First-principles data

According to DFT-r2SCAN, the Ru2EuGe2(101) surface [I4/mmm, tetragonal] (terminated by Ru over Ge) has a work function of 4.44 eV.